NpH2Cl8 in C2/m / r2SCAN+rVV10 / cell volume V 553.5 Å³ / number of formula units Z 2 / volume per atom 25.16 Å³
Ba2SnRuO6 in P4/mmm / PBE / unit cell volume (10 atoms) 139.0 Å³ / volume per atom 13.90 Å³
Mo4Al in I4/m / PBEsol / cell volume V 151.5 Å³ / number of atoms in the cell 10
potassium hexafluoroarsenate in R-3 / r2SCAN / conventional cell volume (hexagonal axes, Z = 3) 333.8 Å³